Calculated properties

Crystal, Symmetry, Method, Result
V3Ni12Al, P-6m2, r2SCAN meta-GGA, shortest Ni–Ni bond length 2.46 Å; nearest-neighbour bond length d(V–Ni) 2.46 Å; nearest-neighbour bond length d(Ni–Al) 2.48 Å
Cu2Sc3Si4, "C2/m, monoclinic", r2SCAN meta-GGA, nearest-neighbour bond length d(Cu–Si) 2.31 Å; nearest-neighbour bond length d(Sc–Si) 2.72 Å
K2BeSnSe4, I-4, r2SCAN+rVV10, nearest-neighbour bond length d(Be–Se) 2.25 Å; nearest-neighbour bond length d(Sn–Se) 2.55 Å; nearest-neighbour bond length d(K–Se) 3.24 Å
Ga2Pd5Ba, "Immm, orthorhombic", r2SCAN meta-GGA, nearest-neighbour bond length d(Pd–Ga) 2.41 Å; nearest-neighbour bond length d(Ba–Pd) 3.36 Å
SnGaMn, "I4/mmm, tetragonal", r2SCAN meta-GGA, nearest-neighbour bond length d(Mn–Ga) 2.69 Å; nearest-neighbour bond length d(Ga–Sn) 2.73 Å
AlAuCu4, "C2/m, monoclinic", r2SCAN meta-GGA, shortest Cu–Cu bond length 2.53 Å; nearest-neighbour bond length d(Cu–Al) 2.58 Å; nearest-neighbour bond length d(Au–Al) 2.65 Å
Na2MnOsO6, I4/m, r2SCAN+U, nearest-neighbour bond length d(Os–O) 1.85 Å; nearest-neighbour bond length d(Mn–O) 1.91 Å; nearest-neighbour bond length d(Na–O) 2.44 Å
CsSrPSe4, P21/m, r2SCAN+rVV10, nearest-neighbour bond length d(P–Se) 2.19 Å; nearest-neighbour bond length d(Sr–Se) 3.11 Å; nearest-neighbour bond length d(Cs–Se) 3.62 Å